DFT results

[r²SCAN+U+rVV10] NbVO5 in #14: magnetic moment = 0.00 μB/formula unit